Simulation summary

Formula, Space group, Functional, Result
RbNaBe2F6, P-1, r2SCAN meta-GGA, unit-cell volume 287.6 Å³; number of formula units Z 2
Sc-Ta-Al compound ScTaAl4, F-43m, r2SCAN meta-GGA, unit-cell volume (Z = 4) 397.1 Å³
siderite (FeCO3), -, r2SCAN0, "unit-cell volume (hexagonal axes, Z = 6) 288.6 Å³"
Nb2GaSb3 (niobium gallium antimonide), P-4m2, r2SCAN meta-GGA, volume of the conventional unit cell (Z = 1) 122.7 Å³
InGaAl3As5 (indium gallium aluminum arsenide), R3m, r2SCAN+rVV10, volume of the conventional unit cell (hexagonal axes) 711.2 Å³; number of atoms in the cell 30
Hg2TeI, Ima2, r2SCAN+rVV10, cell volume (Z = 4) 558.4 Å³
CsHgAsCl6, P312, r2SCAN+rVV10, unit cell volume (9 atoms) 299.2 Å³; volume per atom 33.24 Å³
ordered Cd0.4Zn0.6Te, I-4m2, r2SCAN meta-GGA, cell volume V 622.7 Å³; number of atoms in the cell 20
LaRe2Si2 (lanthanum rhenium silicide), Imma, r2SCAN meta-GGA, conventional cell volume 370.4 Å³; number of atoms in the cell 20; volume per atom 18.52 Å³
HgBr2 (mercury bromide), R-3m, DFT-LDA, "volume of the conventional unit cell (hexagonal axes, Z = 3) 250.5 Å³; volume per atom 27.83 Å³"
Ni2RuSe4, P-1, r2SCAN meta-GGA, cell volume 121.0 Å³; number of formula units Z 1; volume per atom 17.28 Å³
CdSnI3Br, Cm, DFT-LDA, volume of the unit cell 409.0 Å³; number of formula units Z 2